Formula & Symmetry & Method & Remark & Result \\
\hline
CrPd9Bi2 & P4/mmm & DFT (r2SCAN) & - & volume of the conventional unit cell (Z = 1) 196.9 Å³ \\
BiAlTe₃ & P2₁/m, no. 11 & DFT (r2SCAN) & - & unit cell volume (Z = 2) 381.5 Å³ \\
Hf₃ZrTiN₅ & Imm2, no. 44 & SevenNet-l3i5 (machine-learned potential) & - & unit cell volume 229.2 Å³; number of formula units Z 2 \\
WTe9O30 & R-3 & DFT (r2SCAN) & - & unit-cell volume (hexagonal axes, Z = 3) 1397 Å³; volume per atom 11.64 Å³ \\
CaMgMo₂N₆ & P1, no. 1 & DFT (r2SCAN) & - & unit cell volume (Z = 1) 139.9 Å³ \\
TiCoCuZn & F4̄3m, no. 216 & DFT-PBEsol & - & conventional cell volume 197.8 Å³; number of formula units Z 4 \\
Li4SnS4 & I-42m & DFT (r2SCAN) & - & unit cell volume (18 atoms) 386.5 Å³; volume per atom 21.47 Å³ \\
YNi₄Si & P6/mmm, no. 191 & DFT (r2SCAN) & - & unit-cell volume 162.1 Å³; number of atoms in the cell 12 \\
Mo₄Cr₃WMn₄Ga₄ & P4̄3m, no. 215 & DFT-PBEsol & - & conventional cell volume (Z = 1) 209.5 Å³ \\
C₃H₁₂AlN & R3m, no. 160 & PET-OMAD-S+D3(BJ) (machine-learned potential) & - & cell volume V (hexagonal axes, 51 atoms) 446.7 Å³ \\
SrSiP₂ & I4/mcm, no. 140 & HSE06+D3 & - & cell volume V 319.5 Å³; number of atoms in the cell 16 \\
HfPtGa & P6̄m2, no. 187 & hybrid DFT (HSE06) & - & cell volume V 51.57 Å³; number of formula units Z 1; volume per atom 17.19 Å³ \\
LaBiScAlO₆ & I4̄, no. 82 & DFT-PBEsol & - & cell volume (20 atoms) 235.8 Å³ \\
Nb₃Re & Fm3̄m, no. 225 & DFT (r2SCAN) & - & unit cell volume 270.6 Å³; number of atoms in the cell 16 \\
TiCo7 & Fm-3m & DFT (r2SCAN) & doubtful & unit cell volume 362.7 Å³; number of atoms in the cell 32 \\
omega-tungsten diboride & - & DFT-PBEsol & - & unit-cell volume (Z = 4) 108.7 Å³ \\
K₂YCoO₄ & Pm, no. 6 & hybrid DFT (HSE06) & - & unit-cell volume 120.0 Å³; number of atoms in the cell 8 \\
HfZrCu & P4/nmm, no. 129 & vdW-DF2 & - & conventional cell volume 121.6 Å³; number of atoms in the cell 6; volume per atom 20.27 Å³ \\
IrPtSi₂ & P2₁/m, no. 11 & MACE-MPA-0 (machine-learned potential) & - & unit cell volume 119.0 Å³; number of formula units Z 2 \\
D022 hafnium trialuminide & I4/mmm, no. 139 & DFT (LDA) & - & unit-cell volume 131.3 Å³; number of formula units Z 2; volume per atom 16.42 Å³ \\
K₂BiOF₅ & I4mm, no. 107 & PBE0 & - & cell volume V (Z = 2) 357.1 Å³ \\
Cs₂NaAuO & P4/mmm, no. 123 & hybrid DFT (HSE06) & - & cell volume (Z = 1) 164.9 Å³; volume per atom 32.99 Å³ \\
γ-Nb4N3 & I4/mmm & SevenNet-0 (machine-learned potential) & - & unit cell volume (Z = 2) 170.9 Å³ \\
AlB2-type HfB2 & P6/mmm & DFT (LDA) & - & cell volume (Z = 1) 28.62 Å³; volume per atom 9.541 Å³ \\